compound	functional	result
⅔ F + ⅓ H on diamond (111) at −1.5% strain	PBEsol	grafting energy 0.704 eV per site
−3% strained C-terminated 3C-SiC(111) surface functionalized with ⅔ NC and ⅓ As	LDA	grafting energy 0.710 eV per site; ionisation potential 9.65 eV; electron affinity 8.57 eV
CH3/H/SH-terminated Si(111) (1:1:1) at a strain of +1%	PBEsol	grafting energy -0.0426 eV per site